Simulation summary

1. cadmium zinc telluride (CdZn3Te4) (P-43m, no. 215), Te_{i} center: r²SCAN+rVV10 with HSE06 band edges unpaired electrons (charge +2) 0.00, unpaired electrons (charge +1) 1, unpaired electrons (charge 0) 0.00
2. zinc blende BeS, N_{S} center: r²SCAN with HSE06 band edges (remark: further charges may be stable) unpaired electrons (charge 0) 1, unpaired electrons (charge -1) 0.00
3. stannite CdAg2GeSe4, V_{Ge} center: r²SCAN+rVV10 with HSE06 band edges unpaired electrons (charge +2) 0.00, unpaired electrons (charge +1) 1
4. silver niobium sulfide (Ag3NbS4) (P-43m, no. 215), Ti_{Nb} center: r²SCAN+rVV10 with HSE06 band edges (remark: further charges may be stable) unpaired electrons (charge 0) 1, unpaired electrons (charge -1) 0.00
5. zirconium oxide (ZrO2) (Pca21, no. 29), Cr_{Zr} center: r²SCAN with HSE06 band edges unpaired electrons (charge +2) 0.00, unpaired electrons (charge +1) 1, unpaired electrons (charge 0) 2, unpaired electrons (charge -1) 3, unpaired electrons (charge -2) 4
6. lead zirconium titanium oxide (Pb5ZrTi4O15) (Cmm2, no. 35), Nb_{Ti} center, at (0, 0.1, 0.45) on a 4e lattice site: r²SCAN with HSE06 band edges (remark: further charges may be stable) unpaired electrons (charge +1) 0.00, unpaired electrons (charge 0) 1
7. orthorhombic TiLa2O5, Nb_{Ti} center: r²SCAN with HSE06 band edges unpaired electrons (charge +1) 0.00, unpaired electrons (charge 0) 1
8. strontium bismuth oxide (Sr2Bi2O5) (P21/m, no. 11), Li_{Sr} center, at (0.11, 0.25, 0.15) on a 2e lattice site: r²SCAN with HSE06 band edges (remark: further charges may be stable) unpaired electrons (charge 0) 1, unpaired electrons (charge -1) 0.00
9. bismuth magnesium vanadium oxide (BiMgVO5) (P21/c, no. 14), Mg_{Bi} center: r²SCAN with HSE06 band edges unpaired electrons (charge +1) 0.00, unpaired electrons (charge 0) 1, unpaired electrons (charge -1) 0.00
10. loellingite FeAs2, V_{As} center: r²SCAN with HSE06 band edges (remark: further charges may be stable) unpaired electrons (charge +1) 2, unpaired electrons (charge -1) 0.00
11. GaZn2O2N (Cmc21, no. 36), C_{O} center: r²SCAN with HSE06 band edges (remark: further charges may be stable) unpaired electrons (charge +4) 0.00, unpaired electrons (charge +2) 0.00, unpaired electrons (charge 0) 2, unpaired electrons (charge -1) 1
12. Bi2BaB4O10 (P21/c, no. 14), N_{O} center, at (0.13, 0.66, 0.4) on a 4e lattice site: r²SCAN with HSE06 band edges (remark: further charges may be stable) unpaired electrons (charge 0) 1, unpaired electrons (charge -1) 0.00
13. gallium aluminum phosphide (GaAlP2) (I-42d, no. 122), Co_{Ga} center: r²SCAN with HSE06 band edges unpaired electrons (charge +1) 1, unpaired electrons (charge 0) 2, unpaired electrons (charge -1) 3
14. orthorhombic Ba2SiO4 (Pnma), Al on Si's site: r²SCAN with HSE06 band edges (remark: further charges may be stable) unpaired electrons (charge 0) 1, unpaired electrons (charge -1) 0.00
15. β-Ga2O3 (C2/m, no. 12), Co_{Ga} center, Wyckoff site 4i, x = 0.34, y = 0, z = 0.19: r²SCAN with HSE06 band edges unpaired electrons (charge +1) 1, unpaired electrons (charge 0) 0.00, unpaired electrons (charge -1) 3
16. Ga2TeS2 (I41md), Ni on Ga's site: r²SCAN+rVV10 with HSE06 band edges unpaired electrons (charge 0) 3, unpaired electrons (charge -1) 2, unpaired electrons (charge -2) 1
17. filled skutterudite Fe4CeP12 (Im-3, no. 204), Se_{P} center: r²SCAN with HSE06 band edges unpaired electrons (charge +1) 0.00, unpaired electrons (charge 0) 1
18. LiCuCO3 (P21/c), Zn on Cu's site: r²SCAN with HSE06 band edges unpaired electrons (charge +1) 0.00, unpaired electrons (charge 0) 1, unpaired electrons (charge -1) 0.00
19. CaY2S4 (Pnma), Y vacancy, site 4c at 0.39 0.25 0.92: r²SCAN with HSE06 band edges (remark: further charges may be stable) unpaired electrons (charge +3) 0.00, unpaired electrons (charge +2) 1, unpaired electrons (charge +1) 0.00, unpaired electrons (charge -1) 0.00, unpaired electrons (charge -2) 1, unpaired electrons (charge -3) 0.00
20. barium indium oxide (BaIn2O4) (P21/m, no. 11), V_{In} center, at (0.84, 0.25, 0.89) on a 2e lattice site: r²SCAN with HSE06 band edges unpaired electrons (charge +3) 0.00, unpaired electrons (charge +2) 1, unpaired electrons (charge +1) 2, unpaired electrons (charge 0) 1, unpaired electrons (charge -2) 1, unpaired electrons (charge -3) 0.00
21. wurtzite-stannite ZnCu2GeS4, Zn_{Ge} center: r²SCAN with HSE06 band edges unpaired electrons (charge 0) 0.00, unpaired electrons (charge -1) 1, unpaired electrons (charge -2) 0.00
22. ZnAg2SiTe4 (I-4, no. 82), Zn_{Si} center: r²SCAN+rVV10 with HSE06 band edges unpaired electrons (charge 0) 0.00, unpaired electrons (charge -1) 1, unpaired electrons (charge -2) 0.00
23. tungsten molybdenum sulfide (WMoS4) (P-6m2, no. 187), N_{S} center, 2h site at (1/3, 2/3, 0.13): r²SCAN+rVV10 with HSE06 band edges unpaired electrons (charge 0) 1, unpaired electrons (charge -1) 0.00
24. zircon-type CrCaO4, V_{O} center: r²SCAN with HSE06 band edges (remark: further charges may be stable) unpaired electrons (charge +1) 1, unpaired electrons (charge 0) 0.00
25. CaS2C2N2 (C2/c, no. 15), P_{S} center: r²SCAN with HSE06 band edges unpaired electrons (charge +2) 1, unpaired electrons (charge +1) 0.00, unpaired electrons (charge 0) 1, unpaired electrons (charge -1) 0.00
26. magnesium zinc oxide (Mg3ZnO4) (Cmmm, no. 65), N_{O} center, 4h site at (0.25, 0, 0.5): r²SCAN with HSE06 band edges unpaired electrons (charge +1) 2, unpaired electrons (charge 0) 1, unpaired electrons (charge -1) 0.00
27. Al17O21N3 (P1, no. 1), N_{i} center: r²SCAN with HSE06 band edges (remark: further charges may be stable) unpaired electrons (charge +3) 0.00, unpaired electrons (charge +2) 1, unpaired electrons (charge +1) 0.00, unpaired electrons (charge 0) 1, unpaired electrons (charge -1) 0.00, unpaired electrons (charge -3) 0.00
28. strontium niobium nitride (Sr2NbN3) (C2/c, no. 15), O_{N} center, 8f (0.17, 0.34, 0.37): r²SCAN with HSE06 band edges unpaired electrons (charge +1) 0.00, unpaired electrons (charge 0) 1, unpaired electrons (charge -1) 0.00
29. potassium copper niobium selenide (KCu2NbSe4) (Ama2, no. 40), Cu_{Nb} center: r²SCAN+rVV10 with HSE06 band edges unpaired electrons (charge -2) 2, unpaired electrons (charge -3) 1
30. Mg2Li2P3O9N (P213, no. 198), V_{P} center: r²SCAN with HSE06 band edges unpaired electrons (charge +3) 0.00, unpaired electrons (charge +1) 0.00, unpaired electrons (charge -1) 0.00, unpaired electrons (charge -2) 1, unpaired electrons (charge -3) 0.00
31. Be5Te3Se2 (I-4m2), Te vacancy, site 4f at 0 0.5 0.64: r²SCAN with HSE06 band edges unpaired electrons (charge +2) 0.00, unpaired electrons (charge +1) 1, unpaired electrons (charge 0) 0.00, unpaired electrons (charge -1) 1, unpaired electrons (charge -2) 0.00
32. MgAgAs-type PtTiGe, V_{Ge} center: r²SCAN with HSE06 band edges (remark: further charges may be stable) unpaired electrons (charge +1) 1, unpaired electrons (charge 0) 0.00, unpaired electrons (charge -1) 3, unpaired electrons (charge -2) 2, unpaired electrons (charge -3) 1, unpaired electrons (charge -4) 0.00